Computed values

- ordered Ga0.4Al0.6P0.6Sb0.4 (Imm2, #44): DFT (r2SCAN) hole effective mass (harmonic mean over directions) 0.339 mₑ
- BaMgC2N4 (R-3m): DFT (r2SCAN) (remark: doubtful) hole effective mass (harmonic mean over directions) 1.061 mₑ
- NbGaF6 (P312, #149): WC hole effective mass (harmonic mean over directions) 1.390 mₑ
- BeCu2ZrS4 (I-42m, #121): DFT (r2SCAN) (remark: doubtful) hole effective mass (harmonic mean over directions) 1.163 mₑ
- AgCuAl2S4 (I-42m, #121), under 10 GPa pressure: SOGGA hole effective mass (harmonic mean over directions) 0.526 mₑ
- C7H5NO5 (P-1), -0.8% biaxial strain in the (100) plane: r2SCAN+D3(BJ) hole effective mass (harmonic mean over directions) 3.320 mₑ